First-principles data

Compound; Space group; Method; Result
MgHfF6; R-3; r2SCAN meta-GGA; "m_e* (DOS) 5.7 m₀; effective density of states in the conduction band at 300 K 3.5e+20 cm⁻³; energy separation to the next conduction band 0.00 eV; valence-band hole effective mass 5.8 m₀; DOS effective mass m*_DOS (holes) 14 m₀; effective density of states at the valence band edge at 300 K 1.4e+21 cm⁻³"
monoclinic KSrMnCl5; No. 15; r2SCAN+U+rVV10; "m_e* (DOS) 0.29 m₀; effective density of states in the conduction band at 300 K 3.9e+18 cm⁻³; energy separation to the next conduction band of the same spin 1.43 eV; energy distance to the bottom of the conduction band of opposite spin 0.25 eV; valence-band hole effective mass 3.9 m₀; DOS effective mass m*_DOS (holes) 2.1 m₀"
2H-lead diiodide; No. 164; r2SCAN+rVV10; "m_e* (DOS) 0.45 m₀; effective density of states in the conduction band at 300 K 7.6e+18 cm⁻³; energy separation to the next conduction band 0.80 eV; valence-band hole effective mass 1.1 m₀; DOS effective mass m*_DOS (holes) 1.1 m₀; effective density of states at the valence band edge at 300 K 3.1e+19 cm⁻³"
triclinic LiTiV2O6; No. 1; r2SCAN+U; "m_e* (DOS) 5.5 m₀; effective density of states in the conduction band at 300 K 3.2e+20 cm⁻³; energy separation to the next conduction band of the same spin 0.08 eV; energy distance to the bottom of the conduction band of opposite spin 0.69 eV; valence-band hole effective mass 6.0 m₀; DOS effective mass m*_DOS (holes) 7.1 m₀"